Simulation summary

We ran MACE-MPA-0 (machine-learned potential) on cubic CoN (cobalt nitride) (No. 225) and found that its relative energy vs. the sphalerite-type polymorph is 375.6 meV/atom.